crystal & space group & case & functional & remark & result \\
\hline
Rb2HfBr4I2 & C2/m & +2.4% uniaxial strain along [010], other dimensions held & GGA-PBEsol & - & lowest optical phonon at the zone centre (negative if imaginary) 16.64 cm⁻¹; mean electronic relative permittivity 3.653; long-wavelength refractive index (mean over directions) 1.911 \\
V5Zn & Cmmm & - & GGA-PBEsol & - & lowest optical phonon at the zone centre (negative if imaginary) 131.4 cm⁻¹ \\
Sr4Sb2O & I4mm & - & GGA-PBEsol & - & lowest optical phonon at the zone centre (negative if imaginary) 65.84 cm⁻¹ \\
Mn2C & I4/mcm & - & HSE & doubtful: it relaxed to a cell whose proportions differ from the given one's by over 8% & lowest optical phonon at the zone centre (negative if imaginary) -106.0 cm⁻¹ \\
In3Se4 & C2/m & - & GGA-PBEsol & - & lowest optical phonon at the zone centre (negative if imaginary) 50.09 cm⁻¹ \\
NiB4 & R-3m & biaxially strained by +2% in the (0001) plane & r²SCAN & - & lowest optical phonon at the zone centre (negative if imaginary) 271.9 cm⁻¹ \\
Sr2Ca2Bi2S & I4/mmm & -4.5% [001] uniaxial strain, lateral dimensions fixed & GGA-PBEsol & - & lowest optical phonon at the zone centre (negative if imaginary) 39.92 cm⁻¹ \\
PbSiCSn & R3m & - & PET-OMat-S (machine-learned potential) & - & lowest optical phonon at the zone centre (negative if imaginary) 21.33 cm⁻¹ \\
Hf4LiCu & Cmmm & - & HSE & - & lowest optical phonon at the zone centre (negative if imaginary) 107.5 cm⁻¹ \\
Zr3In & P63/mmc & - & GGA-PBEsol & - & lowest optical phonon at the zone centre (negative if imaginary) 84.42 cm⁻¹ \\
NbIrCo2 & P4/mmm & (110) biaxial strain, ε∥ = +1.6%, ε⊥ = 0 & GGA-PBEsol & - & lowest optical phonon at the zone centre (negative if imaginary) 139.0 cm⁻¹; electron-phonon coupling constant λ 0.248; electrons' mean free path at 300 K 9.017 nm \\
TiOs2Sn & Fm-3m & - & HSEsol & - & lowest optical phonon at the zone centre (negative if imaginary) 189.8 cm⁻¹ \\
Hf6N2O & P-31m & - & r²SCAN & - & lowest optical phonon at the zone centre (negative if imaginary) 101.8 cm⁻¹ \\
Cd6ZnSe7 & R3m & - & Stillinger-Weber (force field) & - & lowest optical phonon at the zone centre (negative if imaginary) 27.94 cm⁻¹ \\
VRu3 & Pm-3m & - & MACE-MPA-0 (machine-learned potential) & - & lowest optical phonon at the zone centre (negative if imaginary) 93.41 cm⁻¹ \\
Sr6ZrO8 & Fm-3m & ε_[111] = +1.5%, uniaxial & GGA-PBEsol & - & lowest optical phonon at the zone centre (negative if imaginary) 64.22 cm⁻¹; mean electronic relative permittivity 3.683; long-wavelength refractive index (mean over directions) 1.919; birefringence (extraordinary less ordinary index) 0.008 \\